Simulation summary

r2SCAN+rVV10 predicts that cubic Ta6PdAl [Pm-3, No. 200] has a density of 14.78 g/cm³, an energy above competing phases of 74 meV/atom, a cohesive energy of 7.43 eV/atom and a states at Fermi level of 1.31 per eV per atom.